Computed values

| Compound | Space group | System | Functional | Result |
|---|---|---|---|---|
| Cu2HgSiS4 | I-42m | - | r2SCAN + SOC | valence-band split-off energy 0.068 eV; valence-band spin splitting 0.00 meV; energy separation of the spin-split conduction bands 0.00 meV |
| cobalt diphosphide | P2$_{1}$/c | - | AM05 | formation enthalpy -0.67 eV atom⁻¹ |
| Ni$_{2}$Pd$_{6}$Sb | C2/m | - | r2SCAN | mean atomic volume 14.7 Å3/atom |
| Cd2SiO4 | Fddd | at 600 K | r2SCAN | size of cubic forces relative to harmonic forces in per cent for classical thermal motion 21; percent 4-phonon contribution to τ⁻¹ of heat-carrying phonons 17; off-diagonal contribution to lattice thermal conductivity in percent 25 |